- Ba-Pd-Zn compound BaPdZn11 (space group C2/m): r²SCAN plasma frequency 5.15 eV, rms Fermi velocity 6.43 ×10⁵ m/s, resistivity times mean free path 13.2 ×10⁻¹⁶ Ω m², lowest plasma frequency 4.50 eV, highest plasma frequency 6.00 eV, resistivity times mean free path along best axis 10.5 ×10⁻¹⁶ Ω m²
- lanthanum nickel cobalt oxide La4NiCo3O12 (space group P-1): r2SCAN+U rms displacement at 298 K (La, a) 0.074 Å, rms displacement at 298 K (La, b) 0.070 Å, rms displacement at 298 K (La, c) 0.071 Å, rms displacement at 298 K (Ni, a) 0.061 Å, rms displacement at 298 K (Ni, b) 0.060 Å, rms displacement at 298 K (Ni, c) 0.060 Å
- K2ZnSe2 (space group Ibam): r2SCAN+rVV10 shear modulus 12 GPa, Young's modulus 30 GPa
- neptunium americium oxide NpAm6O12 (space group R-3): r²SCAN rms displacement along one axis at 0 K (Np) 0.025 Å, rms displacement along one axis at 0 K (Am) 0.027 Å, rms displacement along one axis at 0 K (O) 0.059 Å
- Fe-Co-Ni compound FeCoNi2 (space group Cmmm): r²SCAN width of hyperbolic range 0.00 eV, mean interband ε2 from 800 to 2500 nm 29
- CsCoRhCl6 (space group C2): r2SCAN+U+rVV10 electron density of states mass 15 m_e, effective density of conduction states at 300 K 1.4e+21 per cm³, distance to the next conduction band of its spin 0.01 eV, distance to the conduction bottom of the other spin 0.01 eV, hole mass 6.7 m_e, hole density of states mass 4.8 m_e
- C14H15BrN2O2 (space group C2): r2SCAN+rVV10 electron density of states mass 13 m_e, effective density of conduction states at 300 K 1.2e+21 per cm³, distance to the next conduction band 0.01 eV, hole mass 8.4 m_e, hole density of states mass 5.5 m_e, effective density of valence states at 300 K 3.2e+20 per cm³
- Ge2AsTe3 (space group Immm): r2SCAN+rVV10 quadrupole coupling size (As) 41.5 MHz, highest NQR line (As) 20.8 MHz